Calculated properties

With r²SCAN, we obtain for ScNiZn2 [Cmcm] a width of the energy range where the principal components of Re ε differ in sign of 0.00 eV and a ⟨ε2^inter⟩ (800–2500 nm) of 36.

Calculations on PdSnAs [P2_1/c, monoclinic] with r²SCAN yield an imaginary part of the interband dielectric function at 0.5 eV of 48, an imaginary part of the interband dielectric function at 0.75 eV of 36, an imaginary part of the interband dielectric function at 1 eV of 28, an imaginary part of the interband dielectric function at 1.25 eV of 26, an imaginary part of the interband dielectric function at 1.5 eV of 27 and an imaginary part of the interband dielectric function at 2 eV of 28.

With r²SCAN, we obtain for V6MnRu [Amm2] a vanadium 3d density of states at the Fermi energy per eV per vanadium atom of 0.75, a manganese 3d density of states at the Fermi energy per eV per manganese atom of 0.54 and a ruthenium 4d density of states at the Fermi energy per eV per ruthenium atom of 0.24.

Calculations on V6WFe5 [Immm, orthorhombic] with r²SCAN yield a minimum vanadium–iron bond distance d_min of 2.53 angstrom and a minimum vanadium–tungsten bond distance d_min of 2.58 angstrom.

With r²SCAN, we obtain for Hf4ZnC2Sb [P-6m2, hexagonal] a width of the energy range where the principal components of Re ε differ in sign of 0.00 eV and a ⟨ε2^inter⟩ (800–2500 nm) of 41.

With r²SCAN, we obtain for ordered Ta0.75Nb0.25 [P4/mmm, tetragonal] a modulus of rigidity (G) of 58 GPa and a Young modulus of 157 GPa.

With r²SCAN, we obtain for CuAu5Bi4 [I4, tetragonal] a bare conduction-electron plasma energy Ep of 5.41 eV, a minimum principal-axis bare plasma energy ħω_p,min of 5.00 eV, an energy of the lowest plasmon mode of 10.62 eV, a Q_LSP (−ε′/ε″) at 633 nm of 0.93, an αs (opaque sample) of 24 % and a VLT (10 nm film) of 21 %.

Calculations on Rb8Pd3PtGe4O16 [P-4, tetragonal] with HSE06 yield a computed minimum vertical gap between the valence and conduction bands of 1.28 eV and a computed band gap including spin-orbit coupling of 1.20 eV.

Calculations on NaWCl6 [C2/c, monoclinic] with r2SCAN+U+rVV10 shifted to the HSE06 gap yield a computed absorption onset energy minus bandgap of 0.91 eV, a direct absorption edge (α = 10 μm⁻¹) of 2.49 eV, a linear absorption coefficient (direct transitions, 589 nm) of 0.11 per μm and an ideal solar cell efficiency η (thickness L = 0.5 μm, direct absorption) of 13.5 %.

With r2SCAN with HSE06 band edges, we obtain for Cl_O in PtP2O6 [Pmna, orthorhombic] (Wyck. 8i, x/a = 0.11, y/b = 0.26, z/c = 0.83) a number of unpaired electrons per defect of charge +1 of 0.00, a number of unpaired electrons per defect of charge 0 of 1 and a number of unpaired electrons per defect of charge -1 of 0.00.

With r2SCAN+U, we obtain for FrNiAsO4 [R-3, rhombohedral] a m*_DOS (electrons) of 0.38 m_0, an effective density of states in the conduction band at 300 K of 5.9e+18 per cm³, an energy difference from the first conduction band to the next with the same spin of 0.76 eV, an effective mass of holes of 16 m_0, a hole density-of-states effective mass of 14 m_0 and an effective density of states in the valence band at 300 K of 1.3e+21 per cm³.

Calculations on MgHg3TeSe3 [Cm, monoclinic] with PET-OMAD-S (machine-learned potential) (remark: without LO-TO splitting) yield a highest optical phonon frequency at Γ of 272 cm-1.

With PBEsol+DMFT, we obtain for Hf2Mn3Ge4 [Fmmm, orthorhombic] a largest long-lived d-shell local moment in the paramagnetic state of 2.071 μ_B and a max. instantaneous d moment of 2.672 μ_B.

With r²SCAN, we obtain for CsHgF5 [Imma, orthorhombic] a ρ of 4.91 g/cm3.

With r²SCAN, we obtain for Ca2Ni3ZnP4 [P-4m2] an electric field gradient Vzz at Ca of 0.84 ×10²¹ V/m², an EFG asymmetry parameter η at the Ca site of 0.60, a size of the Ca NMR quadrupolar coupling CQ of 0.827 MHz, a highest pure quadrupole resonance frequency of calcium of 0.170 MHz, an electric field gradient Vzz at Zn of -0.19 ×10²¹ V/m² and an EFG asymmetry parameter η at the Zn site of 0.00.

Calculations on CaZnGe [Pnma, orthorhombic] with r²SCAN yield a minimum zinc–germanium bond distance d_min of 2.57 angstrom and a minimum calcium–zinc bond distance d_min of 3.03 angstrom.

Calculations on Cs2Hg3F8 [C2/m] with r²SCAN yield a hull distance of 51 meV/atom, a cohesive energy Ec of 2.77 eV/atom, a ρ of 5.89 g/cm3 and a formation energy per atom including spin-orbit coupling of -2.002 eV/atom.

Calculations on TiNbGe2Si2 [C2] with optB88-vdW yield an atomic volume of 15.8 Å3/atom.

Calculations on Cr2Ir3Zn [P4/mmm, tetragonal] with r²SCAN yield a lightness in the CIE L*a*b* color space of 83, an a* (CIELAB colour) of 1, a CIE b* of 3 and a C*ab of 3.

With PET-OMat-S (machine-learned potential), we obtain for V_La⁰ in La2Zn4SnGe3 [P-4m2, tetragonal] (30 atoms per supercell, pure elements as reference) a defect formation energy of 2.33 eV.

Calculations on negative charge carriers (e⁻) in zinc oxide [P3m1, trigonal] with r2SCAN with spin–orbit coupling yield a Seebeck coefficient (1e+18 cm⁻³ doping, 600 K) of -374 μV/K, a Seebeck coefficient (1e+19 cm⁻³ doping, 600 K) of -188 μV/K and a Seebeck coefficient (1e+20 cm⁻³ doping, 600 K) of -65 μV/K.

With r²SCAN, we obtain for Th4Pt3AuCdBi [Pm, monoclinic] a modulus of rigidity (G) of 32 GPa and a Young modulus of 88 GPa.

Calculations on Tl2MnSb2Se6 [C2/m, monoclinic] with r2SCAN+rVV10 yield an atomic volume of 27.3 Å3/atom.

Calculations on Zr3Ge3Ta2C2 [Fmmm, orthorhombic] with r2SCAN+SOC yield a N(E) within ~0.4 eV of EF of 0.679 states/eV per atom.

With r2SCAN+U+rVV10, we obtain for TlCoAsCl6 [P312, trigonal] an effective mass of electrons of 16.00 m_0.

With r²SCAN, we obtain for brownmillerite Ca2MnGaO5 [Ima2, orthorhombic] an atomic volume of 12.2 Å3/atom.

With r2SCAN+rVV10, we obtain for C5H10N3O4P [P-1, triclinic] an elastic tensor component C24 of -1.0 GPa, an elastic tensor component C25 of 0.2 GPa, an elastic tensor component C26 of 0.4 GPa, an elastic tensor component C34 of 6.2 GPa, an elastic tensor component C35 of 1.9 GPa and an elastic tensor component C36 of 0.7 GPa.

With r²SCAN, we obtain for Ag4Au4In [I4/mmm, tetragonal] an Ag c-axis RMS displacement at 298 K of 0.107 angstrom, a root mean square atomic displacement (Ag, ⊥ c, 298 K) of 0.107 angstrom, an Au c-axis RMS displacement at 298 K of 0.108 angstrom, a root mean square atomic displacement (Au, ⊥ c, 298 K) of 0.109 angstrom, an In c-axis RMS displacement at 298 K of 0.106 angstrom and a root mean square atomic displacement (In, ⊥ c, 298 K) of 0.104 angstrom.

With DD-r2SCANH, we obtain for Zn substituting for Ge in Ge2N2O [Cm] (1 in 12) a computed energy gap between occupied and unoccupied states of 2.959 eV, a net spin magnetization integrated over the cell of 2 μ_B and a maximum spin magnetic moment on a single atom of 0.722 μ_B.

Calculations on BaPd2S4 [P2_1/m, monoclinic] with r²SCAN yield a temperature coefficient of the valence band edge at 300 K (fixed lattice) of 0.22 meV/K, a zero-point renormalization of the valence band maximum at fixed lattice parameters of 49 meV and a phonon-induced shift of the valence band top at T = 300 K in a fixed cell of 97 meV.

With r2SCAN+rVV10, we obtain for VSbF8 [P-1, triclinic] (remark: the magnetic order is undecided) a total magnetic moment per atom of 0.20 Bohr magnetons per atom.

With r²SCAN, we obtain for K7SrGd2B15O30 [R32] a μ0M of 0.21 T.